## WO(PO4) [P2_12_12_1]
r²SCAN+U results
onset of opposite-spin states below the top of the valence band: 2.03 eV
E_CBM(opposite spin) − E_CBM: 0.63 eV